ZrTe₂ (R3̄m, No. 166)
functional: optB88-vdW
unit cell volume (hexagonal axes, 9 atoms): 293.9 Å³

La₁₂Ga₃N₄ (Im3̄m, No. 229)
functional: r2SCAN+rVV10
unit cell volume: 1033 Å³
number of atoms in the cell: 38

Ba₈RhAu₂Zn (P2/m, No. 10)
functional: DFT (r2SCAN)
unit cell volume (12 atoms): 575.6 Å³
volume per atom: 47.97 Å³

Rh3Cu7 (C2/m)
functional: DFT (r2SCAN)
unit cell volume: 245.2 Å³
number of atoms in the cell: 20

α-Zr (P6₃/mmc, No. 194)
functional: DFT (r2SCAN)
unit cell volume (2 atoms): 46.98 Å³

AlTaNb2W4 (C2/m)
functional: DFT (r2SCAN)
unit cell volume (16 atoms): 264.6 Å³

SrGa₂Al (Pnma, No. 62)
functional: DFT (r2SCAN)
unit cell volume (16 atoms): 365.1 Å³

HfZrSn2S8 (Pm)
functional: PET-OMAD-S+D3(BJ) (machine-learned potential)
unit cell volume: 249.9 Å³
number of formula units Z: 1